We ran LDA on Sc2InGaO6 (space group P-6m2) and found that its volume of the conventional unit cell is 116.8 Å³ and its number of formula units Z is 1.
We ran r2SCAN+rVV10 on La4SnAs2S (space group P2/m) and found that its volume of the conventional unit cell is 239.4 Å³ and its number of atoms in the cell is 8.
When Mg2In2S5 (space group P-3m1) is calculated with r2SCAN, the volume of the unit cell is 204.7 Å³ and the number of atoms in the cell is 9.
We ran r2SCAN on Mn2Fe2Ni3 (space group Imm2) (remark: doubtful) and found that its cell volume V (Z = 2) is 168.1 Å³.
We ran r2SCAN on BaRhO3 (space group R-3m) and found that its conventional cell volume (hexagonal axes) is 629.1 Å³ and its number of atoms in the cell is 45.
We ran LDA on ScGaN2 (space group P3m1) and found that its unit cell volume is 50.17 Å³ and its number of formula units Z is 1.
We ran PBEsol on Zn6HfO8 (space group Fm-3m) and found that its volume of the conventional unit cell (60 atoms) is 638.1 Å³ and its volume per atom is 10.63 Å³.
We ran r2SCAN on Ti5CuNi2 (space group I4/mmm) and found that its unit cell volume (16 atoms) is 228.3 Å³ and its volume per atom is 14.27 Å³.
We ran LDA+U on UO3 (space group P212121) and found that its volume of the unit cell is 210.8 Å³ and its number of formula units Z is 4.
We ran BEEF-vdW on delafossite copper(I) ferrite and found that its volume of the unit cell (hexagonal axes, Z = 3) is 142.7 Å³ and its volume per atom is 11.89 Å³.
We ran optB88-vdW on BaSrAg2Ge6 (space group Amm2) and found that its volume of the unit cell is 482.2 Å³ and its number of formula units Z is 2.
When YAlO2S (space group P4mm) is calculated with optB88-vdW, the conventional cell volume (Z = 1) is 74.79 Å³.
We ran CHGNet 0.3.0 (machine-learned potential) on zirconium mononitride (space group P6_3/mmc) and found that its conventional cell volume (4 atoms) is 48.91 Å³.
When TaReS3Se (space group P3m1) is calculated with PBE+D3(BJ), the volume of the unit cell (6 atoms) is 111.9 Å³.
We ran PBE on AgNi3InBi (space group P-6m2) and found that its unit cell volume (Z = 1) is 99.25 Å³.
We ran PBEsol on ZnCN2 (space group R-3m) and found that its unit cell volume (hexagonal axes, 12 atoms) is 126.1 Å³.
When NbW2Ir3 (space group P4/mmm) is calculated with r2SCAN+SOC, the volume of the conventional unit cell is 91.22 Å³ and the number of atoms in the cell is 6.
When Cu2HgSiS2Te2 (space group Fmm2) is calculated with HSE06, the unit-cell volume (Z = 4) is 763.1 Å³ and the volume per atom is 23.85 Å³.
We ran PBEsol on CaCdF4 (space group C2/m) and found that its conventional cell volume (Z = 4) is 316.5 Å³.
We ran r2SCAN+D3(BJ) on Y2GeBr2 (space group R-3m) and found that its cell volume (hexagonal axes) is 431.0 Å³ and its number of formula units Z is 3.
We ran r2SCAN on Al2Mo3N6 (space group P6_3/mcm) and found that its volume of the unit cell is 212.3 Å³ and its number of atoms in the cell is 22.
We ran r2SCAN+rVV10 on CsNaS (space group P4/nmm) and found that its cell volume V is 176.9 Å³ and its number of atoms in the cell is 6.
When V6Mn7Ga13 (space group R-3m) is calculated with PBE, the cell volume (hexagonal axes) is 1096 Å³ and the number of formula units Z is 3.
We ran PBEsol on CsRbPtH4 (space group I-4m2) and found that its unit-cell volume is 306.5 Å³, its number of formula units Z is 2 and its volume per atom is 21.89 Å³.
When LaNi2Ge2 (space group I4/mmm) is calculated with PBEsol, the cell volume (10 atoms) is 168.8 Å³ and the volume per atom is 16.88 Å³.
We ran PBE on Ba3Fe4Ge16 (space group I4/mmm) and found that its volume of the conventional unit cell is 931.5 Å³, its number of formula units Z is 2 and its volume per atom is 20.25 Å³.
We ran r2SCAN+U+rVV10 on Ca2MnO2(OH)3 (space group P-1) and found that its unit cell volume is 242.2 Å³ and its number of atoms in the cell is 22.
We ran r2SCAN on Sr4GeO3 (space group Cmcm) and found that its unit cell volume (Z = 4) is 647.0 Å³.
When MgBi2TiO6 (space group R-3) is calculated with SevenNet-0+D3(BJ) (machine-learned potential), the conventional cell volume (hexagonal axes, Z = 3) is 370.3 Å³.
When Co3NiAl4 (space group R3) is calculated with PET-OMat-S (machine-learned potential), the unit cell volume (hexagonal axes, Z = 3) is 291.8 Å³.
We ran r2SCAN+D3(BJ) on ScPd2AgGa2 (space group P-3m1) and found that its cell volume (Z = 1) is 96.20 Å³.
We ran r2SCAN+rVV10 on YAgS2 (space group R-3m) and found that its volume of the conventional unit cell (hexagonal axes, 12 atoms) is 253.2 Å³.